Compound	Space group	Functional	Remark	Result
Mn2Ni	No. 139	r²SCAN	-	largest atomic moment 3.72 μB; magnetisation 0.00 T; size of the spin polarisation at Fermi level 0.00 %; lead of parallel spins over the best other order -137 meV per magnetic atom
BaPd4SnP2	No. 123	optB88-vdW	-	density of states within about 0.4 eV of the Fermi level 0.574 states/eV per atom
Sr2Rh2Zn3	No. 12	r²SCAN	-	states at the Fermi level per eV per atom of its element (Sr 4d) 0.44; states at the Fermi level per eV per atom of its element (Rh 4d) 0.46; states at the Fermi level per eV per atom of its element (Zn 3d) 0.011
Li3Cr2VO6	No. 12	Boltzmann equation in r2SCAN+U	without scattering by spins	ratio of the best direction's lattice thermal conductivity to the worst's at 300 K by the Boltzmann equation in r2SCAN+U 2.56; lattice thermal conductivity in its worst direction at 300 K by the Boltzmann equation in r2SCAN+U 6.26 W/(m K); mean lattice thermal conductivity in r2SCAN+U at 300 K 11.87 W/(m K)